SnGe11 in #21, -1% biaxial strain in the (010) plane / GFN1-xTB (tight binding) / atomic volume 24.6 Å3/atom
Hf3Te2O12 in #230 / DFT (r2SCAN) / atomic volume 11.6 Å3/atom
CoNi2Ga3 in P4/mmm, at 8 GPa / OFR2 / atomic volume 11.2 Å3/atom
Th2C2S in C2/c / DFT (r2SCAN) / atomic volume 19.1 Å3/atom
KLiTa2O6 in Fm-3m / r2SCAN+D3(BJ) / atomic volume 12.4 Å3/atom
Fe7Ni in I4/mmm / DFT (r2SCAN) / atomic volume 11.6 Å3/atom
Al3NPAs in #156, -1% uniaxial strain along [1-100] / vdW-DF2 / atomic volume 18.8 Å3/atom
GaAgMgSe2S in #1 / PET-OMat-S (machine-learned potential) / atomic volume 25.0 Å3/atom
L12 AlNi3 / DFT (r2SCAN) / atomic volume 11.0 Å3/atom
ordered Cd0.25Zn0.75O in #160, -0.8% biaxial strain in the (11-20) plane / DFT-PBEsol / atomic volume 12.6 Å3/atom
Zn23Gd6 in #225 / r2SCAN+rVV10 / atomic volume 17.1 Å3/atom
Fr4CuBr3 in Cmmm / hybrid DFT (HSE06) / atomic volume 53.5 Å3/atom